Calculations on O10 U1 V3 in P1̄, triclinic with r2SCAN+U yield a ΔE_f of -2.61 eV per atom.